Simulation summary

crystal, space group, case, functional, remark, total magnetic moment per atom [μB per atom]
La2MnPt4Si3, P-4m2, -, r2SCAN meta-GGA, -, 0.00
4H-carborundum, No. 186, -, r2SCAN meta-GGA, -, 0.00
Fe2Pt2PdNi2, No. 12, -, PBEsol+SOC, -, 1.15
rock-salt aluminium nitride, -, -, r2SCAN meta-GGA, -, 0.00
manganese(II) metasilicate clinopyroxene, -, -, r²SCAN+U, -, 0.00
Cr3Fe5, No. 65, "(001) biaxial strain, ε = +1%", r2SCAN meta-GGA, doubtful, 0.82
LiCa2Rh3, No. 166, -, r2SCAN meta-GGA, -, 0.19
Ba7CaIr2O12, No. 155, -, r2SCAN meta-GGA, -, 0.09
CuBe2Cl6, No. 15, -, r²SCAN+rVV10, -, 0.00
Rh2Si3Bi, No. 1, -, r2SCAN meta-GGA, -, 0.00
TiFe4P2, P42/mnm, -, r2SCAN meta-GGA, -, 1.30
Sn5Te6, No. 166, -, optB86b-vdW, -, 0.00